## Y4ZrRuRhN in C2
phonons alone in PBEsol, at 300 K results
electron mean free path λ (300 K): 1.9 nm